Calculations on CoRu$_3$NbTa$_3$ (Amm2, #38) with r2SCAN yield a unit-cell volume (Z = 2) of 246.5 Å³. With PBEsol, we obtain for PdRu (P$\bar{3}$m1, #164) a volume of the conventional unit cell of 55.89 Å³, a number of atoms in the cell of 4 and a volume per atom of 13.97 Å³. With LDA, we obtain for AlTi$_3$ (Pm$\bar{3}$n, #223) a conventional cell volume of 125.2 Å³ and a number of atoms in the cell of 8. With AM05, we obtain for FeGa3 (P42/mnm) a unit cell volume of 245.8 Å³ and a number of formula units Z of 4. With MS-PBEl, we obtain for Al$_3$AsSb$_2$ (P3m1, #156) a unit-cell volume of 166.6 Å³, a number of atoms in the cell of 6 and a volume per atom of 27.77 Å³. Calculations on Mo$_3$VTe$_2$S$_6$ (Pm, #6) with rVV10 yield a unit-cell volume (Z = 1) of 247.9 Å³ and a volume per atom of 20.66 Å³. Calculations on ZnRe$_2$ (I4/mmm, #139) with PBE yield a volume of the unit cell (Z = 2) of 87.38 Å³. Calculations on Mg$_5$La$_2$Ca (I4/mmm, #139) with r2SCAN yield a unit cell volume (Z = 2) of 462.4 Å³. With PBEsol, we obtain for zinc-blende LiI a unit cell volume (8 atoms) of 253.9 Å³. With PBE, we obtain for HfAl$_4$C$_4$ (P$\bar{3}$m1, #164) a unit cell volume (18 atoms) of 213.9 Å³. Calculations on anti-Ruddlesden-Popper Ba$_4$Sb$_2$O (I4/mmm, #139) with MACE-MPA-0+D3(BJ) (machine-learned potential) yield a volume of the conventional unit cell of 501.1 Å³ and a number of atoms in the cell of 14. Calculations on K2HgSnSe4 (I-42m) with HSE06 yield a unit-cell volume of 473.8 Å³ and a number of formula units Z of 2. Calculations on BaNiAs2 (Cmcm) with PBEsol yield a volume of the unit cell (Z = 4) of 332.6 Å³ and a volume per atom of 20.79 Å³. With PBEsol, we obtain for ZnMg$_5$ (P$\bar{6}$2m, #189) a volume of the unit cell (6 atoms) of 123.6 Å³ and a volume per atom of 20.59 Å³. Calculations on Zr$_2$Tl$_4$Si$_3$O$_{12}$ (R$\bar{3}$c, #167) with r2SCAN yield a cell volume V (hexagonal axes, 126 atoms) of 1841 Å³. Calculations on full-Heusler InHfPd$_2$ with rVV10 yield a cell volume (Z = 4) of 292.5 Å³. With PET-OMat-S (machine-learned potential), we obtain for Ti2NbWCu2 (P4mm) a unit cell volume (Z = 1) of 91.60 Å³ and a volume per atom of 15.27 Å³. With SevenNet-l3i5 (machine-learned potential), we obtain for Al$_2$CS (I$\bar{4}$2d, #122) a volume of the conventional unit cell (16 atoms) of 249.2 Å³. Calculations on Co$_3$Fe (P4/mmm, #123) with WC yield a cell volume (Z = 1) of 42.94 Å³. Calculations on GaHf$_2$N (P6$_3$/mmc, #194) with PET-OMat-S (machine-learned potential) yield a unit cell volume of 124.6 Å³, a number of formula units Z of 2 and a volume per atom of 15.58 Å³. Calculations on Mo$_2$WSTe$_3$Se$_2$ (Cm, #8) with BEEF-vdW yield a unit-cell volume (18 atoms) of 446.6 Å³. Calculations on ScGaO$_3$ (R3c, #161) with MACE-MPA-0+D3(BJ) (machine-learned potential) yield a unit-cell volume (hexagonal axes, Z = 6) of 322.0 Å³. With PET-MAD-S 1.6 (machine-learned potential), we obtain for TiZnCu$_2$Se$_4$ (C2, #5) a unit-cell volume (16 atoms) of 351.6 Å³. With r2SCAN+SOC, we obtain for Pd$_4$Si$_3$Ge (Pm, #6) a unit cell volume of 120.8 Å³, a number of formula units Z of 1 and a volume per atom of 15.11 Å³.